Simulation summary

formula, symmetry, system, theory, remark, result
GaAl3N3As, P3m1, "(11-20) surface, 4.9 Å film", HSE03+SOC, doubtful: it includes the strain energy of another functional's geometry, specific surface energy 0.95 J/m²
Cr2PbK2O8(0001), R-3m, "K termination above 3 O, from the bulk band edges", HSE, -, surface ionisation energy 5.51 eV
L12 Ir3Zr(111), -, -, r2SCAN+rVV10, -, specific surface energy 2.99 J/m²
BiIn6Mg5, Immm, -, r²SCAN, -, bare plasma frequency ωpl 6.38 eV; r.m.s. Fermi speed 9.51 ×10⁵ m/s; ρλ 12.4 ×10⁻¹⁶ Ω m²; lowest plasma frequency ωp 5.82 eV; maximum plasma frequency 6.76 eV; best-axis ρλ 11.0 ×10⁻¹⁶ Ω m²